Calculated properties

r2SCAN+rVV10 run on Rb4Pa3USe8 [R-3m] finished: average Bader volume of Rb = 27.9 Å³, average Bader volume of Pa = 23.0 Å³, average Bader volume of U = 22.8 Å³, average Bader volume of Se = 36.1 Å³